DFT results

r²SCAN run on L10 RhTi finished: crystallographic density Dx = 8.50 g/cc, E_coh = 5.85 eV atom⁻¹, total density of states (TDOS) at EF = 1.119 per eV per atom [experimental value: RhTi (phase not stated): density 8.31 g/cm³]
r²SCAN run on YPtSb (yttrium platinum antimonide) (F-43m) finished: rigidity modulus = 52.8 GPa, modulus of elasticity = 136 GPa, Poisson's ratio ν = 0.29, crystallographic density Dx = 9.44 g/cc, bulk modulus of elasticity = 108 GPa, universal anisotropy factor AU = 0.00
r²SCAN run on Al2RhMg3Y3 (P-62m) finished: reflectance at 450 nm = 45 %, reflectance at 550 nm = 66 %, reflectance at 633 nm = 62 %, reflectance at 650 nm = 62 %
r²SCAN with HSE06 band edges run on BeSiAsP (Cc), beryllium vacancy defect (VBe), under the most favorable growth conditions for the defect (remark: further charges may be stable) finished: defect formation energy E^f for a mid-gap Fermi level = 2.24 eV
r²SCAN+rVV10 run on KNaGa2I4 (P2/m) finished: size of the Na NMR quadrupolar coupling CQ = 0.191 MHz, highest-frequency Na NQR line = 0.109 MHz
SevenNet-0 (machine-learned potential) run on CdMg2Pd9 (P-3m1) finished: lowest optical-branch frequency at the BZ center (negative for an imaginary mode) = 53.53 1/cm
r²SCAN run on NiZn2O4(1 1 0) slab (Imma), terminated by a half layer of Zn over ZnNiO4 finished: surface formation energy = 1.04 J/m^2
r²SCAN run on InMnAs (P4/nmm) finished: maximum magnetic moment on an individual atom = 3.83 Bohr magnetons, magnetization = 0.00 T, absolute spin polarisation at the Fermi level = 0.00 %, E(lowest non-FM order) − E(FM) = -304 meV per magnetic atom